Calculated properties

[DFT (LDA)] Mg2YSbO6 in R3: calculated Eg (direct) = 3.738 eV
[RPBE] (001) NbWMo surface in Fmm2: RPBE-calculated hydrogen adsorption energy ΔE_H* = -0.73 eV, RPBE-calculated nitrogen adsorption energy ΔE_N* = -1.52 eV, RPBE adsorption energy difference E_ads(H) − E_ads(N) = 0.795 eV
[r2SCAN+U+rVV10] Cs3Cu2NpBr9 in P-3m1: net spin moment = 0.20 μB per atom
[DFT-r2SCAN] ZnPdScO4 in C2/c, temperature: 600 K: lattice thermal conductivity = 9.1 W m-1 K-1, kL (no isotope scattering) = 9.1 W m-1 K-1, κph with boundary scattering for 100 nm grains = 5.4 W m-1 K-1, thermal diffusivity α (lattice only) = 2.7 mm²/s, isochoric volumetric heat capacity = 3.32 MJ/(m³ K), heat-capacity-weighted anharmonic phonon linewidth as a percentage of frequency = 3.0